DFT results

* VTiSiC3 (P3m1, #156): BEEF-vdW volume of the conventional unit cell (Z = 1) 70.51 Å³
* FeCoSn2 (P2/m, #10): GGA-PBEsol cell volume (12 atoms) 201.1 Å³